Q: What does r2SCAN meta-GGA give for TiYSi in P4/nmm, No. 129?
A: The unit cell volume (Z = 2) is 124.1 Å³.

Task: estimate the r2SCAN+rVV10 result for HfRuTaO7 in P21/c.
Answer: volume of the conventional unit cell (Z = 8) 927.2 Å³

Task: estimate the r2SCAN meta-GGA result for Cu₃OF₅ in P1, No. 1.
Answer: conventional cell volume (Z = 2) 197.1 Å³

Q: What does r2SCAN meta-GGA give for CuEuSb in P6₃/mmc, No. 194?
A: The unit cell volume is 147.9 Å³, the number of atoms in the cell is 6 and the volume per atom is 24.65 Å³.

Task: estimate the HSE06 hybrid DFT result for W₂LaRbO₈ in C2/m, No. 12.
Answer: unit cell volume 707.0 Å³ and number of formula units Z 4

Task: estimate the r2SCAN+rVV10 result for InTe₂ in Cc, No. 9.
Answer: cell volume V (Z = 8) 829.9 Å³

Task: estimate the HSE06+D3 result for Mg2SnGeAs4 in I-42m.
Answer: unit-cell volume 398.7 Å³ and number of formula units Z 2

Task: estimate the PET-OMat-S (machine-learned potential) result for ordered MgS₀.₅Se₀.₂₅Te₀.₂₅ in Pm, No. 6.
Answer: unit-cell volume 212.3 Å³, number of atoms in the cell 8 and volume per atom 26.53 Å³

Task: estimate the r2SCAN-L result for K3SbS4 in Cmc21.
Answer: conventional cell volume (Z = 4) 924.8 Å³

Q: What does r2SCANh give for Zn₂GeTe₄ in I-4, No. 82?
A: The unit cell volume (Z = 2) is 423.1 Å³.

Q: What does DFT (PBEsol) give for Sn3SSe2 in P-3m1?
A: The volume of the unit cell (Z = 1) is 152.1 Å³.

Q: What does r2SCAN meta-GGA give for Tl₃CuSb₂Te₂ in P-4m2, No. 115?
A: The conventional cell volume is 276.0 Å³ and the number of atoms in the cell is 8.

Task: estimate the rev-vdW-DF2 result for Pt₂Sn₂TaS₁₀ in C2/m, No. 12.
Answer: volume of the conventional unit cell 622.0 Å³, number of atoms in the cell 30 and volume per atom 20.73 Å³

Task: estimate the GFN1-xTB (tight binding) result for hcp Cu in P63/mmc.
Answer: cell volume V 27.98 Å³ and number of atoms in the cell 2

Q: What does DFT (PBEsol) give for PtZrGe in F-43m, No. 216?
A: The conventional cell volume is 230.1 Å³, the number of atoms in the cell is 12 and the volume per atom is 19.18 Å³.

Task: estimate the rSCAN result for Pb₄HgPd in I422, No. 97.
Answer: unit cell volume 314.4 Å³ and number of formula units Z 2

Q: What does SevenNet-l3i5 (machine-learned potential) give for Sn₂Cd₃MgO₈ in Pm, No. 6?
A: The unit-cell volume is 178.7 Å³ and the number of formula units Z is 1.

Task: estimate the DFT (PBEsol) result for BPSe4 in I-4.
Answer: cell volume V 266.4 Å³ and number of formula units Z 2

Task: estimate the DFT (PBE) result for ScCuSi in Pnma.
Answer: cell volume 189.1 Å³, number of formula units Z 4 and volume per atom 15.76 Å³

Task: estimate the r2SCAN meta-GGA result for Al₃Mn in Pnma, No. 62.
Answer: unit cell volume (Z = 4) 232.5 Å³

Task: estimate the SevenNet-0 (machine-learned potential) result for RuTi₄ in I4/m, No. 87.
Answer: cell volume (10 atoms) 161.3 Å³

Task: estimate the PBE+U result for MnNiSnO4 in Imma.
Answer: unit-cell volume 691.6 Å³ and number of atoms in the cell 56

Q: What does r2SCAN meta-GGA give for ordered Mg₀.₅Zn₀.₅O in P3m1, No. 156?
A: The cell volume is 47.29 Å³ and the number of atoms in the cell is 4.

Q: What does r2SCANh give for GaSc₁₈Y₈N₂₇ in P3m1, No. 156?
A: The unit cell volume (54 atoms) is 663.1 Å³.

Q: What does HSE12s give for AlNi₂Fe₂ in R-3m, No. 166 (remark: doubtful)?
A: The unit cell volume (hexagonal axes) is 186.1 Å³ and the number of atoms in the cell is 15.

Task: estimate the r2SCAN meta-GGA result for Au₂Pd₃Y in P6/mmm, No. 191.
Answer: volume of the unit cell (Z = 1) 112.1 Å³ and volume per atom 18.68 Å³

Q: What does r2SCAN+U give for Ti₂MnO₅ in Cc, No. 9?
A: The unit cell volume (Z = 4) is 350.4 Å³ and the volume per atom is 10.95 Å³.

Task: estimate the r2SCAN meta-GGA result for AlNi₄Ta₂ in R-3m, No. 166.
Answer: conventional cell volume (hexagonal axes) 273.2 Å³, number of formula units Z 3 and volume per atom 13.01 Å³

Task: estimate the PET-OMat-S (machine-learned potential) result for AlZr₂Si₂ in C2/c, No. 15.
Answer: cell volume 343.8 Å³ and number of atoms in the cell 20

Task: estimate the PET-MAD-S 1.6 (machine-learned potential) result for ordered W₀.₅Mo₀.₅O₃ in P4/n, No. 85.
Answer: conventional cell volume (16 atoms) 218.6 Å³

Task: estimate the PET-MAD-S 1.6 (machine-learned potential) result for HgAl in P-6m2, No. 187 (remark: doubtful: it relaxed to a cell whose proportions differ from the given one's by over 8%).
Answer: unit-cell volume (2 atoms) 40.19 Å³

Q: What does PET-OMat-S (machine-learned potential) give for PtRu₉ in P-6m2, No. 187?
A: The unit cell volume (10 atoms) is 139.6 Å³ and the volume per atom is 13.96 Å³.